{"compound": "SiC₂N₄ (100) covered by nickel subsulfide (10-11)", "method": "r2SCAN+rVV10", "minimum distance across the interface d_min [angstrom]": 1.88, "interface dipole [eV]": -0.88}
{"compound": "copper tantalum sulfide (100) covered by lanthanum tristannide (100)", "method": "r2SCAN+rVV10", "minimum distance across the interface d_min [angstrom]": 2.73, "interface dipole [eV]": 0.15}
{"compound": "AlInN₂ (100) [wurtzite (11-20)] covered by Zr₅Al₃C (10-10)", "method": "r2SCAN+rVV10", "minimum distance across the interface d_min [angstrom]": 1.82, "interface dipole [eV]": 0.40}
{"compound": "lithium antimonide (100) covered by gold (100)", "method": "r2SCAN+rVV10", "minimum distance across the interface d_min [angstrom]": 2.60, "interface dipole [eV]": 2.93}
{"compound": "zinc thiogallate (100) covered by Ru₅Si₃ (010)", "method": "r2SCAN+rVV10", "minimum distance across the interface d_min [angstrom]": 2.14, "interface dipole [eV]": -1.33}
{"compound": "AlGa₃N₄ (010) [wurtzite (11-20)] covered by TaRu (110)", "method": "r2SCAN+rVV10", "minimum distance across the interface d_min [angstrom]": 1.93, "interface dipole [eV]": 0.41}
{"compound": "copper gallium diselenide (110) covered by copper niobium sulfide (110)", "method": "r2SCAN+rVV10", "minimum distance across the interface d_min [angstrom]": 2.30}
{"compound": "Pm-3m PaIr3(110) on P63/mmc SrCuAs(10-12)", "method": "r2SCAN+rVV10", "minimum distance across the interface d_min [angstrom]": 2.42, "interface dipole [eV]": 1.28}
{"compound": "gold(III) oxide (110) covered by lithium orthoniobate (110)", "method": "r2SCAN+rVV10", "minimum distance across the interface d_min [angstrom]": 1.90, "interface dipole [eV]": -0.48}
{"compound": "germanium selenide (100) covered by silver (111)", "method": "r2SCAN+rVV10", "minimum distance across the interface d_min [angstrom]": 2.65, "interface dipole [eV]": 0.22}
{"compound": "cubic carbon (111) covered by Nb₂AlC (0001)", "method": "r2SCAN+rVV10", "minimum distance across the interface d_min [angstrom]": 2.19}
{"compound": "magnesium oxide (100) covered by monoclinic molybdenum ditelluride (001)", "method": "r2SCAN+rVV10", "minimum distance across the interface d_min [angstrom]": 3.16, "interface dipole [eV]": 0.107}
{"compound": "zinc fluoride (110) covered by silver (100)", "method": "r2SCAN+rVV10", "minimum distance across the interface d_min [angstrom]": 2.52, "interface dipole [eV]": -0.774}
{"compound": "Fm-3m Pt(100) on P4/nmm SmSF(001)", "method": "r2SCAN+rVV10", "minimum distance across the interface d_min [angstrom]": 2.39, "interface dipole [eV]": 0.765}
{"compound": "Im-3m Cr(100) on Fm-3m MgO(100)", "method": "r2SCAN+rVV10", "minimum distance across the interface d_min [angstrom]": 2.09, "interface dipole [eV]": 2.49}
{"compound": "Pm-3m RuAl(110) on R-3m NaInS2(10-14), fit 2", "method": "r2SCAN+rVV10", "minimum distance across the interface d_min [angstrom]": 2.37, "interface dipole [eV]": 1.49}
{"compound": "barium aluminate (10-10) covered by Pd₂B (101)", "method": "r2SCAN+rVV10", "minimum distance across the interface d_min [angstrom]": 1.32, "interface dipole [eV]": 2.93}
{"compound": "calcium titanate (100) covered by yttrium dihydride (110)", "method": "r2SCAN+rVV10", "minimum distance across the interface d_min [angstrom]": 2.14, "interface dipole [eV]": -2.02}
{"compound": "trigonal germanium dioxide (10-11) covered by AlInAs₂ (100) [zincblende (110)]", "method": "r2SCAN+rVV10", "minimum distance across the interface d_min [angstrom]": 1.74}
{"compound": "GST124 (0001) covered by LaCu₂ (0001)", "method": "r2SCAN+rVV10", "minimum distance across the interface d_min [angstrom]": 3.31}
{"compound": "beryllium sulfide (110) covered by aluminum (110)", "method": "r2SCAN+rVV10", "minimum distance across the interface d_min [angstrom]": 2.46, "interface dipole [eV]": 0.0591}
{"compound": "Cu₂HgSiTe₄ (001) covered by Ru₂B₃ (10-11)", "method": "r2SCAN+rVV10", "minimum distance across the interface d_min [angstrom]": 2.02, "interface dipole [eV]": 0.35}
{"compound": "BaAu₂P₄ (001) covered by indium disilicate (010)", "method": "r2SCAN+rVV10", "minimum distance across the interface d_min [angstrom]": 1.69}
{"compound": "CaMg₂Bi₂ (0001) covered by monoclinic molybdenum dioxide (010)", "method": "r2SCAN+rVV10", "minimum distance across the interface d_min [angstrom]": 1.97}